DFT results

Q: What does DFT (r2SCAN) give for ZnBeF4 (Cmcm)?
A: The theoretical density is 3.81 g/cm^3, the energy above the convex hull of competing phases is 34 meV atom⁻¹ and the cohesion energy is 4.48 eV atom⁻¹.

Task: estimate the anisotropic Eliashberg theory in PBEsol result for Sc2RuZn3 (R-3m).
Answer: anisotropic Eliashberg T_c 0.4 K